First-principles data

- YKTe2 [R-3m]: r2SCAN+rVV10 volume of the unit cell (hexagonal axes) 419.6 Å³, number of formula units Z 3, volume per atom 34.97 Å³
- Rh [Fm-3m]: PBEsol unit cell volume 54.01 Å³, number of atoms in the cell 4
- Ge2SnTiO6 [P4/mmm]: SevenNet-0 (machine-learned potential) unit cell volume (10 atoms) 125.3 Å³, volume per atom 12.53 Å³
- Ti2SnPb3O9 [P-3m1]: SevenNet-l3i5 (machine-learned potential) unit cell volume (15 atoms) 197.6 Å³
- Zn2MgF6 [P-31m]: rMS-RPBEl unit cell volume 106.9 Å³, number of formula units Z 1
- SnNiLiO4 [Imma]: r2SCAN+U volume of the conventional unit cell (Z = 4) 307.7 Å³
- Cs6ZnSnS6 [Cm]: PET-OMat-S+D3(BJ) (machine-learned potential) volume of the unit cell (28 atoms) 1010 Å³
- Hf13Zn14CuO42 [P1]: HSE06 cell volume V (70 atoms) 803.6 Å³
- NiCoO3 [R-3]: r2SCAN unit cell volume (hexagonal axes, Z = 6) 262.4 Å³
- Ti3ZrSi4 [Cc]: PET-MAD-S 1.6 (machine-learned potential) unit cell volume 498.8 Å³, number of formula units Z 4
- CsBrF2 [Pnnm]: WC unit cell volume (8 atoms) 204.6 Å³
- LuCdGe [P63mc]: AM05 (remark: doubtful) cell volume V (6 atoms) 123.1 Å³
- TiNH [P4/nmm]: PET-MAD-S 1.6 (machine-learned potential) volume of the unit cell 57.44 Å³, number of formula units Z 2, volume per atom 9.574 Å³
- PdPt2Ir [P4/mmm]: PBEsol volume of the conventional unit cell (4 atoms) 58.64 Å³
- orthorhombic Ni3Ta: PBE unit cell volume 98.95 Å³, number of formula units Z 2, volume per atom 12.37 Å³
- Nb3TaP2N2 [Cm]: PBEsol conventional cell volume (16 atoms) 210.9 Å³
- Al4As6O21 [P-62c]: r2SCAN unit cell volume 979.0 Å³, number of formula units Z 2, volume per atom 15.79 Å³
- Ca2C6S [R-3m]: r2SCAN+rVV10 volume of the unit cell (hexagonal axes, Z = 6) 718.7 Å³
- GaAl3P2Sb2 [Pm]: PET-MAD-S 1.6 (machine-learned potential) cell volume V 196.5 Å³, number of formula units Z 1, volume per atom 24.57 Å³
- CoF3 [Imma]: r2SCAN+rVV10 unit cell volume 485.4 Å³, number of atoms in the cell 32, volume per atom 15.17 Å³
- Ag3AuTe2 [R32]: HSE06 unit cell volume (hexagonal axes) 463.1 Å³, number of atoms in the cell 18, volume per atom 25.73 Å³
- Sc2V4Al3C3 [C2/c]: r2SCAN unit-cell volume 637.0 Å³, number of formula units Z 4
- MgInGaO4 [P4122]: r2SCAN volume of the unit cell 315.0 Å³, number of atoms in the cell 28
- CdAgCsO2 [C2/m]: r2SCAN cell volume 428.3 Å³, number of atoms in the cell 20
- WMoSe4 [P-6m2]: SevenNet-0+D3(BJ) (machine-learned potential) unit cell volume 120.7 Å³, number of formula units Z 1
- CdMg5 [P-62m]: PET-MAD-S 1.6 (machine-learned potential) volume of the unit cell 131.3 Å³, number of formula units Z 1
- ZnMg3O4 [Pmmm]: r2SCAN unit cell volume (8 atoms) 75.20 Å³, volume per atom 9.400 Å³
- Ni4Mn3Co [P4/mmm]: MACE-MPA-0 (machine-learned potential) (remark: not the ground state) conventional cell volume 93.35 Å³, number of formula units Z 1, volume per atom 11.67 Å³
- Ir3Cr [P2/m]: PBEsol (remark: not the ground state; doubtful: it relaxed to a cell whose proportions differ from the given one's by over 8%) cell volume V (4 atoms) 53.76 Å³
- BaGe3Se4 [Pm]: PET-OMat-S (machine-learned potential) volume of the unit cell 222.0 Å³, number of formula units Z 1, volume per atom 27.75 Å³
- SnHfPb2O6 [P4mm]: MACE-MPA-0 (machine-learned potential) cell volume (10 atoms) 144.0 Å³
- Ba3GeP8F48 [C2]: HSE06+D3 unit-cell volume 1774 Å³, number of formula units Z 2, volume per atom 14.78 Å³